Task: estimate the r²SCAN result for ThScZn₂Ga₂ (space group P3̄m1, trigonal).
Answer: volume-normalized absorption cross section of a small nanosphere in water (400–700 nm) 15 μm²/μm³ and volume-normalized absorption cross section of a small nanosphere in water (700–1350 nm) 4.9 μm²/μm³

Q: What does r2SCAN+rVV10 give for Sr₂SnBiN (space group P4/mmm, tetragonal)?
A: The real part of the dielectric function at 633 nm is -5.7 and the ε″(633 nm) is 14.

Q: What does r²SCAN give for BeGaBO₄ (space group R3̄, rhombohedral)?
A: The incompressibility is 172 GPa.

Task: estimate the r²SCAN result for CoRhSi (space group P4/nmm, tetragonal).
Answer: Vzz at the Si nucleus -1.98 ×10²¹ V/m² and electric field gradient asymmetry η at the silicon nucleus 0.08